r²SCAN gives chalcopyrite zinc germanium diarsenide (at T = 300 K) a median free path (heat carriers) of 210 nm, a median speed (heat carriers) of 2.6 km/s and a median lifetime (heat carriers) of 70 ps.